{"compound": "Sc6ZnTe2", "space_group": "P-62m", "method": "r²SCAN", "formation energy [eV/atom]": -0.7}
{"compound": "Al24LiTi7", "space_group": "#123", "method": "r²SCAN", "formation energy [eV/atom]": -0.4}
{"compound": "Mo3N6O6Sr3Y2", "space_group": "#214", "system": "treated as non-magnetic", "method": "r²SCAN", "formation energy [eV/atom]": -2.1}
{"compound": "Mg2AuInSe4", "space_group": "Cm", "method": "WC", "formation energy [eV/atom]": -0.7}
{"compound": "Ba2Cu3Se2Te2", "space_group": "#139", "method": "HSE06", "remark": "doubtful: it includes the strain energy of another functional's geometry", "formation energy [eV/atom]": -0.9}
{"compound": "Nb2Ta2Tc", "space_group": "#139", "method": "r²SCAN", "formation energy [eV/atom]": -0.3}
{"compound": "Na2SiO3", "space_group": "Cmc21", "method": "PBEsol+D3", "remark": "doubtful: it includes the strain energy of another functional's geometry", "formation energy [eV/atom]": -2.4, "experiment": "formation enthalpy = -1554.9 kJ/mol (298 K)"}
{"compound": "CuMo", "space_group": "#51", "method": "SCAN", "remark": "doubtful: it includes the strain energy of another functional's geometry", "formation energy [eV/atom]": 0.3}
{"compound": "neodymium gallate", "space_group": "#221", "method": "PBEsol", "formation energy [eV/atom]": -2.6}
{"compound": "Ge2MnZr", "space_group": "#129", "method": "r²SCAN", "formation energy [eV/atom]": -0.5}
{"compound": "C2H5N2Cl", "space_group": "#36", "method": "r2SCAN+rVV10", "formation energy [eV/atom]": -0.3}
{"compound": "Cl6KMnRh", "space_group": "#149", "method": "r2SCAN+U+rVV10", "formation energy [eV/atom]": -1.4}
{"compound": "LaNNiSi", "space_group": "#129", "method": "PBEsol", "formation energy [eV/atom]": -1.2}
{"compound": "Fe2(NH3)10OCl4·8NH3", "space_group": "P-1", "method": "r2SCAN+U+rVV10", "formation energy [eV/atom]": -0.5}
{"compound": "BiNi2O6Sc", "space_group": "#146", "method": "r2SCAN+U", "formation energy [eV/atom]": -1.8}
{"compound": "AgBr6KMn2", "space_group": "#15", "method": "r2SCAN+U+rVV10", "formation energy [eV/atom]": -1.2}
{"compound": "B2 InY", "method": "r2SCAN+rVV10", "formation energy [eV/atom]": -0.6}
{"compound": "AuBeO4V", "space_group": "#82", "method": "PBEsol", "formation energy [eV/atom]": -1.8}
{"compound": "CeN3Np", "space_group": "#62", "method": "r²SCAN", "formation energy [eV/atom]": -1.5}
{"compound": "Mg5Ti", "space_group": "#51", "method": "r²SCAN", "formation energy [eV/atom]": 0.1}
{"compound": "RuIrCu", "space_group": "P4/nmm", "method": "r²SCAN", "formation energy [eV/atom]": 0.0}
{"compound": "Cr3F12MoRb2", "space_group": "#12", "method": "r2SCAN+U", "formation energy [eV/atom]": -2.9}
{"compound": "IrO6Rb5", "space_group": "#12", "method": "r²SCAN", "formation energy [eV/atom]": -1.3}
{"compound": "Au2Bi2PdSb2", "space_group": "#12", "method": "r2SCAN+rVV10", "formation energy [eV/atom]": -0.1}
{"compound": "Cu2K2PuSe4", "space_group": "#12", "method": "r2SCAN+rVV10", "formation energy [eV/atom]": -1.2}
{"compound": "potassium metaantimonate", "space_group": "#227", "method": "r²SCAN", "formation energy [eV/atom]": -1.8}
{"compound": "RuTa3", "space_group": "#123", "method": "rev-vdW-DF2", "formation energy [eV/atom]": -0.3}
{"compound": "Bi6Cl6NiO12Sr5", "space_group": "#38", "method": "r2SCAN+rVV10", "formation energy [eV/atom]": -2.1}
{"compound": "YZr2Zn9", "space_group": "R-3m", "method": "r²SCAN", "formation energy [eV/atom]": -0.4}
{"compound": "double perovskite Ba2LuO6Ru", "system": "starting from the Fm-3m structure", "method": "r²SCAN", "formation energy [eV/atom]": -2.8}
{"compound": "Mo2N3", "space_group": "#194", "method": "r2SCAN+rVV10", "formation energy [eV/atom]": -0.5}
{"compound": "NbPd3Te3", "space_group": "#51", "method": "r2SCAN+rVV10", "formation energy [eV/atom]": -0.3}